cubic Au(111)/orthorhombic Ca2Ge(100) interface; r²SCAN+rVV10 (remark: this method failed a lab check: work of separation); work of separation W_sep 1.58 J/m²
orthorhombic MoNbB2 in Amm2; DFT-PBEsol; formation energy from the elements -0.71 eV atom⁻¹
monoclinic ThCaRb2Se4 in P2/m; r²SCAN+rVV10; minimum Th–Se interatomic distance 2.88 Å; minimum Ca–Se interatomic distance 2.99 Å; minimum Rb–Se interatomic distance 3.39 Å
orthorhombic Ga6V6Zr in Immm; DFT-r2SCAN; stiffness coefficient c11 201 GPa; stiffness coefficient c12 68.4 GPa; stiffness coefficient c13 54.1 GPa; stiffness coefficient c22 213 GPa; stiffness coefficient c23 50.2 GPa; stiffness coefficient c33 276 GPa